CeNp3O8 [Cmmm] was studied in DFT-r2SCAN, where its magnetisation equals 0.66 T.
C14H20MnN2O10 [P-1] was studied in r²SCAN+rVV10, where its magnetisation equals 0.14 T.
Within r²SCAN+U+rVV10, CoBr₂·4H₂O [P2₁/c] is found to have a magnetisation of 0.21 T.
AmEu₂O₆Ta [P2₁/c] was studied in DFT-r2SCAN, where its magnetisation equals 1.61 T.
Within DFT-r2SCAN, Ni₃SSe₃V [R3m] is found to have a magnetisation of 0.22 T and a spin polarisation at Fermi level of -65 %.
Ce₃Pb₃Sn₄ [Cmmm] was studied in DFT-r2SCAN, where its magnetisation equals 0.046 T and its spin polarisation at Fermi level equals 1 %.
MnNa₂Se₄V [P2/m] was studied in DFT-r2SCAN, where its magnetisation equals 0.41 T and its spin polarisation at Fermi level equals 100 %.
Within r²SCAN+U, CrMgO₃ [Pnma] is found to have a magnetisation of 0.50 T.